DFT results

Compound & Space group & System & Method & Result & expt. \\
\hline
cupric molybdate-III & - & at 600 K & r²SCAN & lattice thermal conductivity (a) 2.7 W/(m K); lattice thermal conductivity (b) 3.9 W/(m K); lattice thermal conductivity (c) 2.5 W/(m K) & - \\
GaZn$_2$La$_8$ & C2/m & - & r²SCAN & interband ε2 (3 eV) 9.3; interband ε2 (5 eV) 4.6 & - \\
In$_2$PAs & P$\bar{3}$m1 & - & TPSS & density of states within about 0.4 eV of the Fermi level 0.372 states/eV per atom & - \\
RhCu2Ga & P4/mmm & - & OFR2 & energy of formation -0.31 eV/atom & - \\
C$_4$H$_{10}$N$_2$ & P2$_1$/c & - & r2SCAN+rVV10 & computed band gap 5.06 eV & - \\
La$_4$Se$_5$S & P$\bar{1}$ & - & PBEsol & static permittivity 18.5 & - \\
Ga$_5$AgRu$_4$ & P4/mmm & - & r²SCAN & plasma frequency 5.25 eV; rms Fermi velocity 4.78 ×10⁵ m/s; resistivity times mean free path 10.9 ×10⁻¹⁶ Ω m²; lowest plasma frequency 3.38 eV; highest plasma frequency 5.97 eV; resistivity times mean free path along best axis 8.35 ×10⁻¹⁶ Ω m² & - \\
β-SnS & Cmcm & (111) surface, ending in SnS over SnS, from the bulk band edges & HSE06 & surface electron affinity 3.98 eV & SnS (Pnma): surface electron affinity = 3.65 eV (single crystal, 300 K, XPS and IPES) \\
NpNa$_6$O$_6$ & R$\bar{3}$ & - & r²SCAN & site moments (Np) 1.05 μB; site moments (O) -0.05 μB & - \\
Cu$_3$As$_{0.375}$Sb$_{0.625}$Se$_4$ & I$\bar{4}$2m & substitutionally disordered alloy & r²SCAN & mixing energy 1.4 meV/atom; interaction parameter 0.047 eV per shared site; density 5.72 g/cm³; volume above Vegard's law 0.0 % & - \\
Tb3FeAlS7 & P63 & - & r²SCAN & rms displacement along one axis at 0 K (Tb) 0.036 Å; rms displacement along one axis at 0 K (Fe) 0.051 Å; rms displacement along one axis at 0 K (Al) 0.050 Å; rms displacement along one axis at 0 K (S) 0.051 Å & - \\
KAsSe$_2$ & Cc & - & r2SCAN+rVV10 & energy of formation -0.71 eV/atom & - \\